Simulation summary

* La3Y4S8 [C2/m, monoclinic]: DFT-r2SCAN elastic constant (C11) 186 GPa, elastic constant (C12) 23.1 GPa, elastic constant (C13) 24.6 GPa, elastic constant (C22) 183 GPa, elastic constant (C23) 26.4 GPa, elastic constant (C33) 182 GPa
* C8H5F3O2 [P21/c, monoclinic]: r²SCAN+rVV10 distance to the next valence band 0.00 eV